DFT results

r2SCAN+rVV10 with HSE06 band edges run on ScB2(11-20)/InGaN2(110) [wurtzite (10-10)] stack (remark: this method failed a lab check: a barrier's change between two metals on one substrate) finished: n-type Schottky barrier height = -0.67 eV, p-type Schottky barrier height = 2.26 eV
r2SCAN+rVV10 with HSE06 band edges run on CoSi2(110)/La2Zr2O7(110) stack (remark: this method failed a lab check: a barrier's change between two metals on one substrate) finished: n-type Schottky barrier height = 2.04 eV, p-type Schottky barrier height = 3.51 eV
r2SCAN with HSE06 band edges run on film of ScP on c-BN(110) (remark: this method failed its lab check) finished: n-type Schottky barrier height = 3.27 eV, p-type Schottky barrier height = 2.51 eV
r2SCAN with hybrid band edges run on amorphous Lu2O3 on top of Ge (remark: a learned potential made the glass; this method failed its lab check) finished: conduction band offset (CBO, barrier for electrons) = 2.589 eV, valence band offset (VBO, barrier for holes) = 2.287 eV; vs experimental value: the interface of Ge with Lu2O3: conduction band offset 2.1 eV (Lu2O3's edge is the higher, film, internal photoemission); the interface of Lu2O3 with Ge: valence band offset 2.9 eV (Ge's edge is the higher, (100) face, XPS)
r2SCAN+rVV10 with HSE06 band edges run on Ru(0001)/LiCl(001) stack finished: n-type Schottky barrier height = 3.62 eV
r2SCAN+rVV10 with HSE06 band edges run on TaB2(0001)/RuGa2(001) stack (remark: this method failed a lab check: a barrier's change between two metals on one substrate) finished: n-type Schottky barrier height = 0.648 eV, p-type Schottky barrier height = -0.0588 eV
r2SCAN with HSE06 band edges run on Pt3Pb on ZnO(000-1) (remark: this method failed its lab check) finished: n-type Schottky barrier height = 0.97 eV, p-type Schottky barrier height = 1.53 eV
r2SCAN with HSE06 band edges run on film of NbSi2 on BAs(001) (remark: this method failed a lab check: a barrier's change between two contacts on one III–V crystal; this method failed a lab check: a barrier's change between two nitrides or other such compounds on Si or Ge) finished: n-type Schottky barrier height = 1.40 eV, p-type Schottky barrier height = 0.36 eV
r2SCAN+rVV10 with HSE06 band edges run on CuAu(101)/PbO(001) stack finished: n-type Schottky barrier height = 0.91 eV
r2SCAN+rVV10 with HSE06 band edges run on PrHg(110)/CdTe(110) stack (remark: this method failed a lab check: a barrier's change between two metals on one substrate; 4f levels left out) finished: n-type Schottky barrier height = 0.140 eV, p-type Schottky barrier height = 1.15 eV
r2SCAN+rVV10 with HSE06 band edges run on R-3m Y2C(0001) on I41/amd HfSiO4(100) (remark: this method failed a lab check: a barrier's change between two metals on one substrate) finished: n-type Schottky barrier height = 1.83 eV, p-type Schottky barrier height = 5.46 eV
r2SCAN+rVV10 with HSE06 band edges run on Pnma TiSi(210) on Pnna GeAsSe(001) (remark: this method failed a lab check: a barrier's change between two metals on one substrate) finished: n-type Schottky barrier height = 0.699 eV, p-type Schottky barrier height = 1.58 eV
r2SCAN with HSE06 band edges run on NiGe on Ge(001) finished: n-type Schottky barrier height = 0.62 eV, p-type Schottky barrier height = 0.03 eV; vs experimental value: NiGe on Ge: Schottky barrier for electrons 0.5 eV (single crystal, (100) face, n-type, apparent barrier, ideality factor 1.49, I-V), Schottky barrier for holes 0.49 eV (film, 298 K, sulfur-segregated interface, approximate, I-V thermionic emission)
r2SCAN+rVV10 with HSE06 band edges run on Ta3B2(110)/NdRhO3(100) stack (remark: this method failed a lab check: a barrier's change between two metals on one substrate; 4f levels left out) finished: n-type Schottky barrier height = 0.689 eV, p-type Schottky barrier height = 1.57 eV
r2SCAN with HSE06 band edges run on film of Zr2Ga on AlGaN2(0001) (remark: this method failed its lab check) finished: n-type Schottky barrier height = 0.57 eV, p-type Schottky barrier height = 3.61 eV
r2SCAN with hybrid band edges run on amorphous Ba0.6Ca0.4O on top of GaN (remark: a learned potential made the glass; this method failed a lab check: barrier for electrons) finished: conduction band offset (CBO, barrier for electrons) = 1.447 eV
r2SCAN with HSE06 band edges run on film of Sb on BAs(001) (remark: this method failed a lab check: a barrier's change between two contacts on one III–V crystal; this method failed a lab check: a barrier's change between two nitrides or other such compounds on Si or Ge) finished: n-type Schottky barrier height = 1.63 eV, p-type Schottky barrier height = 0.13 eV
r2SCAN+rVV10 with HSE06 band edges run on TiN(100)/SnSb2Te4(0001) stack (remark: this method failed a lab check: a barrier's change between two metals on one substrate) finished: n-type Schottky barrier height = -0.435 eV, p-type Schottky barrier height = 0.653 eV
r2SCAN with HSE06 band edges run on In on H-terminated diamond(111) (remark: this method failed its lab check) finished: n-type Schottky barrier height = 4.81 eV, p-type Schottky barrier height = 0.49 eV
r2SCAN+rVV10 with HSE06 band edges run on ZrAl3(001)/In2O3(110) stack (remark: this method failed a lab check: a barrier's change between two metals on one substrate) finished: n-type Schottky barrier height = -0.601 eV, p-type Schottky barrier height = 3.20 eV
r2SCAN+rVV10 with HSE06 band edges run on C2/m Pt3Si(10-1) on I41/amd Mg2NF(101) (remark: this method failed a lab check: a barrier's change between two metals on one substrate) finished: n-type Schottky barrier height = 2.12 eV, p-type Schottky barrier height = 1.55 eV
r2SCAN+rVV10 with HSE06 band edges run on In(101)/Be2C(111) stack (remark: this method failed a lab check: a barrier's change between two metals on one substrate) finished: n-type Schottky barrier height = 1.22 eV, p-type Schottky barrier height = 0.687 eV
r2SCAN+rVV10 with HSE06 band edges run on Zr(0001)/CuCl(110) stack (remark: this method failed a lab check: a barrier's change between two metals on one substrate) finished: n-type Schottky barrier height = 1.30 eV, p-type Schottky barrier height = 1.06 eV
r2SCAN+rVV10 with HSE06 band edges run on Ag2F(01-11)/Zn2V2O7(110) stack (remark: this method failed a lab check: a barrier's change between two metals on one substrate) finished: n-type Schottky barrier height = 0.37 eV, p-type Schottky barrier height = 3.08 eV
r2SCAN with hybrid band edges run on amorphous HfMgO3 on top of 4H-SiC (remark: a learned potential made the glass; this method failed a lab check: barrier for electrons) finished: conduction band offset (CBO, barrier for electrons) = 0.635 eV
r2SCAN+rVV10 with HSE06 band edges run on P63/mmc Mg(10-10) on F-43m GaSb(110) (remark: this method failed a lab check: a barrier's change between two metals on one substrate) finished: n-type Schottky barrier height = 0.459 eV, p-type Schottky barrier height = 0.155 eV; vs experimental value: Mg on GaSb: Schottky barrier for electrons 0.3 eV (300 K, n-type; average where reported values spread)
r2SCAN+rVV10 with HSE06 band edges run on Pt(111)/InTaO4(−111) stack finished: n-type Schottky barrier height = 2.68 eV
r2SCAN+rVV10 with HSE06 band edges run on P63/m Ti3Se4(10-10) on F-43m TiPtGe(110) (remark: this method failed a lab check: a barrier's change between two metals on one substrate) finished: n-type Schottky barrier height = 0.965 eV, p-type Schottky barrier height = 0.539 eV
r2SCAN+rVV10 with HSE06 band edges run on Cu6Sn5(001)/La2Hf2O7(110) stack (remark: this method failed a lab check: a barrier's change between two metals on one substrate) finished: n-type Schottky barrier height = 2.07 eV, p-type Schottky barrier height = 3.83 eV
r2SCAN+rVV10 with HSE06 band edges run on Pt2B(10-10)/ScAl3N4(010) [wurtzite (11-20)] stack (remark: this method failed a lab check: a barrier's change between two metals on one substrate) finished: n-type Schottky barrier height = 2.28 eV, p-type Schottky barrier height = 2.76 eV
r2SCAN+rVV10 with HSE06 band edges run on Ti2AlN(0001)/BaSiO3(001) stack (remark: this method failed a lab check: a barrier's change between two metals on one substrate) finished: n-type Schottky barrier height = 1.20 eV, p-type Schottky barrier height = 5.26 eV
r2SCAN+rVV10 with HSE06 band edges run on YIr2(111)/Ta2O5(110) stack (remark: this method failed a lab check: a barrier's change between two metals on one substrate) finished: n-type Schottky barrier height = 0.69 eV, p-type Schottky barrier height = 4.00 eV